crystal	space group	theory	result
Co6HfP4	P-6m2	r²SCAN + spin-orbit coupling	μ_orb of Hf (spins ∥ a) -0.008 μB
FeLaGe3	I4mm	r²SCAN + spin-orbit coupling	μ_orb of Fe (spins ∥ a) 0.064 μB
V2BaF6	P-31m	r²SCAN + spin-orbit coupling	V orbital moment for magnetization along the c axis -0.026 μB; orbital magnetic moment of vanadium with spins along [1 −1 0] -0.026 μB
RhFe4Hf5	P4/mmm	r²SCAN + spin-orbit coupling	Rh orbital moment for magnetization along the c axis 0.006 μB; μ_orb of Rh (spins ∥ a) 0.002 μB
NiRh2Pt	P4mm	r²SCAN + spin-orbit coupling	Ni orbital moment for magnetization along the c axis 0.052 μB
Cu3CaGe4O12	Im-3	r²SCAN + spin-orbit coupling	μ_orb of Cu (spins ∥ a) 0.043 μB
CrCuBaTe3	Cmcm	r²SCAN + spin-orbit coupling	Cu orbital moment for magnetization along the b axis -0.001 μB; Cr orbital moment for magnetization along the b axis 0.031 μB; μ_orb of Cu (spins ∥ a) -0.003 μB; μ_orb of Cr (spins ∥ a) 0.022 μB
Ni15Fe4Mo	P4/mmm	r²SCAN + spin-orbit coupling	Mo orbital moment for magnetization along the c axis -0.012 μB